With SevenNet-0 (machine-learned potential), we obtain for TiMoNb2Co8 (P3m1) a unit cell volume (Z = 1) of 149.9 Å³ and a volume per atom of 12.49 Å³.

With r²SCAN, we obtain for B8Se12S3I6 (P2_1/m) a unit-cell volume of 1795 Å³, a number of formula units Z of 2 and a volume per atom of 30.94 Å³.

With r2SCAN+rVV10, we obtain for C16H14N4O5 (P-1) a cell volume of 748.8 Å³ and a number of atoms in the cell of 78.

With r2SCAN+rVV10, we obtain for Ca3SnTe4 (Pm-3m) a unit-cell volume of 255.5 Å³ and a number of atoms in the cell of 8.

With r2SCAN+U, we obtain for Zn2Ti2O5 (C2/m) a unit cell volume (36 atoms) of 484.2 Å³ and a volume per atom of 13.45 Å³.

With r²SCAN, we obtain for Be4Sb2Te3 (P-4m2) a unit-cell volume (36 atoms) of 888.1 Å³ and a volume per atom of 24.67 Å³.

Calculations on Rb2MoOCl5 (I4mm) with PET-OMat-S (machine-learned potential) yield a unit-cell volume (18 atoms) of 535.2 Å³.

Calculations on CdSrMgMoO6 (F-43m) with PET-MAD-S 1.6 (machine-learned potential) yield a unit cell volume (40 atoms) of 478.2 Å³.

With MACE-MPA-0+D3(BJ) (machine-learned potential), we obtain for HfPt3S8 (C2/m) a unit-cell volume (24 atoms) of 462.9 Å³.

With r²SCAN, we obtain for AgCu (R-3m) a cell volume (hexagonal axes, 6 atoms) of 87.22 Å³.

Calculations on BaSrAg2P2 (P-3m1) with GGA-PBEsol yield a cell volume V of 142.5 Å³ and a number of formula units Z of 1.

Calculations on NH4LuP2O7 (P2_1/c) with r²SCAN yield a cell volume V (Z = 4) of 695.4 Å³.